Calculated properties

[DFT (PBE)] V3Cr3Ga2 (space group Pmm2, no. 25): cell volume V (8 atoms) = 103.0 Å³
[DFT (PBEsol)] WPtCu (space group P-6m2, no. 187): cell volume V = 41.75 Å³, number of formula units Z = 1
[HISS+SOC] La3CuSiSe7 (space group P63): cell volume V (Z = 2) = 611.3 Å³, volume per atom = 25.47 Å³
[PBE+U] Ac2MgVO6 (space group Pmna): cell volume V (Z = 2) = 257.0 Å³, volume per atom = 12.85 Å³
[SevenNet-l3i5 (machine-learned potential)] WMoPt2 (space group P4/mmm, no. 123): cell volume V = 62.25 Å³, number of atoms in the cell = 4
[DFT (r2SCAN)] fcc Al: cell volume V (4 atoms) = 63.47 Å³
[hybrid DFT (HSE06)] Y4AsP2Te (space group Cmmm, no. 65): cell volume V = 394.3 Å³, number of atoms in the cell = 16
[r²SCAN+rVV10] Bi4O5Se (space group P-1): cell volume V = 350.8 Å³, number of atoms in the cell = 20